Formula  Symmetry  Theory  Conventional cell volume (hexagonal axes) [Å³]  Number of atoms in the cell
YMgPd4Sn2  R-3m, No. 166  r²SCAN  434.9  24